Computed values

Sn–Mg–In–O glass (25.2 at.% Sn, 7.7 at.% Mg, 3.6 at.% In and 63.5 at.% O) by r2SCAN (remark: a learned potential made the glass) → ε(0) 14.0
Zn–Sn–Ga–O glass (34.4 at.% Zn, 8.1 at.% Sn, 2.7 at.% Ga and 54.8 at.% O) by r2SCAN (remark: a learned potential made the glass) → ε(0) 13.148
amorphous Ge29In19As10Te42 by r2SCAN (remark: a learned potential made the glass) → ε(0) 31.510
Hf–Zr–O glass (19.3 at.% Hf, 14 at.% Zr and 66.7 at.% O) by r2SCAN (remark: a learned potential made the glass) → ε(0) 21.699
Zr–Ta–Al–O glass (16.5 at.% Zr, 11 at.% Ta, 4.8 at.% Al and 67.7 at.% O) by r2SCAN (remark: a learned potential made the glass) → ε(0) 19.358
amorphous Ti73Hf27 oxide by r2SCAN (remark: a learned potential made the glass) → ε(0) 25.451
In–Ga–Zn–Zr–O glass (23.5 at.% In, 10.5 at.% Ga, 4.5 at.% Zn, 2 at.% Zr and 59.5 at.% O) by r2SCAN (remark: a learned potential made the glass) → ε(0) 15.049
InGeTe glass (atomic ratio In:Ge:Te = 14:22:64) by r2SCAN (remark: a learned potential made the glass) → ε(0) 27.011
SiSeS glass (atomic ratio Si:Se:S = 22:68:10) by r2SCAN (remark: a learned potential made the glass) → ε(0) 6.013
amorphous Ga42Sn36Zn22 oxide by r2SCAN (remark: a learned potential made the glass) → ε(0) 13.9
Hf–Zr–Ti–Al–O glass (10.4 at.% Hf, 8.7 at.% Zr, 8 at.% Ti, 7.6 at.% Al and 65.4 at.% O) by r2SCAN (remark: a learned potential made the glass) → ε(0) 18.893
GeAsTe glass (atomic ratio Ge:As:Te = 33:8:59) by r2SCAN (remark: a learned potential made the glass) → ε(0) 21.378
amorphous Al70Si30 oxynitride with 39% N by r2SCAN (remark: a learned potential made the glass) → ε(0) 8.625
Hf–La–O glass (21.7 at.% Hf, 13.9 at.% La and 64.3 at.% O) by r2SCAN (remark: a learned potential made the glass) → ε(0) 22.772
amorphous Hf57Al43 oxynitride with 11% N by r2SCAN (remark: a learned potential made the glass) → ε(0) 14.879
Ta–Si–La–Hf–O glass (16 at.% Ta, 9.1 at.% Si, 4.7 at.% La, 1.6 at.% Hf and 68.6 at.% O) by r2SCAN (remark: a learned potential made the glass) → ε(0) 13.456